Calculated properties

formula & symmetry & system & method & result \\
\hline
RhGaMgO4 & Imma & at T = 600 K & r2SCAN & wavenumber below which modes carry 50% of the heat in a polycrystal with 100 nm grains 121 cm-1; wavenumber below which modes carry 90% of the heat in a polycrystal with 100 nm grains 270 cm-1 \\
V5O9B & Cmc2_1 & - & harmonic phonons (r2SCAN+U, with PBEsol+U's Born charges) & lowest optical phonon frequency at Γ from r2SCAN+U (negative if imaginary) 68 cm-1; centroid of the r2SCAN+U phonon DOS 433 cm-1; r2SCAN+U ZPE 80.6 meV atom⁻¹; upper limit of the r²SCAN+U phonon spectrum 1373 cm-1; single-axis r.m.s. atomic displacement √⟨u²⟩ of O at T = 0 K (r2SCAN with Hubbard U) 0.0581 Å; O mean force constant ⟨F⟩ from r2SCAN+U 259 N/m \\